Calculated properties

Task: estimate the r2SCAN+rVV10 result for tetragonal Cr-Sn-Bi compound Cr2SnBi4 (space group P4/mbm).
Answer: conventional cell volume 719.3 Å³, number of atoms in the cell 28 and volume per atom 25.69 Å³

Task: estimate the optB88-vdW result for tetragonal titanium tin oxide (TiSnO4) (space group I-4m2).
Answer: unit-cell volume (Z = 2) 159.3 Å³

Q: What does r²SCAN give for SrInO2(NO2) (space group P1)?
A: The volume of the conventional unit cell (14 atoms) is 194.6 Å³ and the volume per atom is 13.90 Å³.

Task: estimate the HSE06+D3 result for triclinic C34H44 (space group P-1).
Answer: unit cell volume 644.3 Å³ and number of formula units Z 1